DFT results

r2SCAN+U+rVV10 gives triclinic KHg2MnBr8 (P-1) a CBM effective mass of 1.90 m0.

LDA gives tetragonal LaGe2NbO8 (I-4m2) a CBM effective mass of 2.32 m0.

r2SCAN+rVV10 predicts that rhombohedral Na4Ac3SbS8 (R-3m) has a CBM effective mass of 0.46 m0.

r2SCAN+rVV10 gives orthorhombic BaSc2Te4 (Cmcm) a CBM effective mass of 0.50 m0.

r²SCAN gives trigonal erbium oxysulfide (P-3m1) a CBM effective mass of 0.67 m0.

LDA predicts that triclinic C12H24N2S2 (P-1) has a CBM effective mass of 3.40 m0.

HSE06 gives Ag3InP2O8 (C2/m) (+3% biaxial strain in the (001) plane, other dimensions held) a CBM effective mass of 0.43 m0.

HSE06 gives CaBe5As4 (P-3m1) a CBM effective mass of 0.44 m0.

r2SCAN+rVV10 gives orthorhombic Hg4AsI5 (Cmce) a CBM effective mass of 0.21 m0.

r2SCAN+rVV10 predicts that triclinic C30H38N6O2 (P-1) has a CBM effective mass of 2.20 m0.

r2SCAN+U gives MnScInF6 (P312) a CBM effective mass of 0.69 m0.

PBEsol+SOC predicts that rhombohedral thallium hexafluoroantimonate (R-3) has a CBM effective mass of 1.04 m0.

r2SCAN+U gives rhombohedral Bi2ZnFeO6 (R3) a CBM effective mass of 4.30 m0.

r²SCAN gives BaNpVO6 (P312) a CBM effective mass of 5.40 m0.

HISS predicts that PbGe3Se2Te2 (Fmm2) has a CBM effective mass of 0.24 m0.

r²SCAN gives Sr2YAg5S6 (C2/m) a CBM effective mass of 0.48 m0.